First-principles data

Crystal & Symmetry & Method & Result \\
\hline
trigonal TaMnCo$_{2}$ & P3m1 & DFT (r2SCAN) & density 11.44 g/cm³; E$_{hull}$ (compound itself excluded from the hull) 169 meV per atom; E$_{coh}$ 5.28 eV atom⁻¹; electronic DOS g(E$_{F}$) 0.73 per eV per atom \\
tetragonal ordered Hf$_{0.5}$Ti$_{0.5}$H$_{2}$ & P4/mmm & DFT (LDA) & aggregate shear-wave velocity V$_{S}$ 2.061 km s⁻¹; Θ$_{D}$ (elastic) 353.3 K; mixing energy relative to TiH$_{2}$ and HfH$_{2}$ in the I4/mmm structure 5.905 meV per atom \\
trigonal NaGeAsTe$_{3}$ & P3m1 & hybrid DFT (HSE06) & calculated energy band gap 0.93 eV \\
monoclinic K$_{3}$Ni$_{2}$P$_{2}$ & C2/m & r2SCAN+rVV10 & density 3.01 g/cm³; E$_{hull}$ (compound itself excluded from the hull) 6 meV per atom; E$_{coh}$ 3.26 eV atom⁻¹; electronic DOS g(E$_{F}$) 0.26 per eV per atom \\